- MnUO4 (space group Cmmm): HSE formation enthalpy -2.88 eV/atom
- Bi2PdSr4Sb2 (space group C2/m, #12): r²SCAN+rVV10 reflectivity at 450 nm 48 %, reflectivity at 550 nm 47 %, reflectivity at 633 nm 50 %, reflectivity at 650 nm 50 %
- Al2VLa (space group Cmcm, #63): r²SCAN magnetization M 0.00 μ_B/atom
- C10H8CdN2O4S (space group P-421m): HSE calculated minimum direct band gap 3.40 eV, calculated band gap with SOC 3.40 eV
- amorphous germanium-antimony-selenium (20 at.% Ge, 14 at.% Sb and 66 at.% Se): r²SCAN with HSE06's shift (remark: a learned potential made the glass) optical constant n at 1550 nm 2.618
- Ni5SrSb2 (space group Immm, #71): r²SCAN reflectivity at 450 nm 40 %, reflectivity at 550 nm 48 %, reflectivity at 633 nm 57 %, reflectivity at 650 nm 58 %
- Na2ZnC2O6 (space group R-3, #148): HSE calculated minimum direct band gap 6.37 eV, calculated band gap with SOC 5.74 eV
- CrW2 (space group Cmcm, #63): r²SCAN bulk modulus B 301 GPa
- TaNb2VSe8 (space group R3m): r²SCAN+rVV10 shear modulus μ 27.4 GPa, tensile modulus 68.3 GPa, Poisson's ratio σ 0.25, crystal density 6.62 g cm⁻³, bulk modulus (K) 36.2 GPa, universal anisotropic index 3.5
- (101) In3Sr5 surface (space group I4/mcm, #140), half a layer of Sr termination above Sr and In: r²SCAN mean tensile surface stress (τ11 + τ22)/2 0.4 N/m
- CoCrAs (space group Pnma, #62): r²SCAN magnetization M 0.33 μ_B/atom
- Au2TiAl (space group P4/mmm): r²SCAN unscreened free-carrier plasma energy ħω_p 5.85 eV, minimum principal-axis bare plasma energy ħω_p,min 4.90 eV, lowest bulk plasmon energy 12.68 eV, solar energy absorption of an opaque layer 41 %, visible transmittance T_vis at a film thickness of 10 nm 21 %, energy width ΔE of the hyperbolic window 0.00 eV
- LaRuIrB2 (space group I-4m2): r²SCAN (remark: metallic, and in good metals electrons carry most of the heat) Wiedemann–Franz electronic thermal conductivity at room temperature 27 W m⁻¹ K⁻¹, bulk-to-shear modulus ratio 1.76, longitudinal elastic wave velocity (vl) 4.98 km/s, S-wave velocity VS 2.83 km/s, average acoustic velocity 3.15 km/s, characteristic Debye temperature Θ 373 K, amorphous limit of the lattice thermal conductivity 0.94 W m⁻¹ K⁻¹
- BaAl4O7 (space group Pnma), N on O's site, site 8d at 0.19 0.53 0.15: r²SCAN with HSE06 band edges (+3/+2) defect level above the top of the valence band 0.67 eV, (+3/+2) defect level below the bottom of the conduction band 5.37 eV, (0/-1) defect level above the top of the valence band 2.45 eV, (0/-1) defect level below the bottom of the conduction band 3.58 eV
- V4Zn3CaO12 (space group P-1, #2): r²SCAN+U magnetization M 0.20 μ_B/atom
- TlCdCl3 (space group Pnma): r²SCAN+rVV10 average Bader charge of Tl 0.76 e, average Bader charge of Cd 1.21 e, average Bader charge of Cl -0.66 e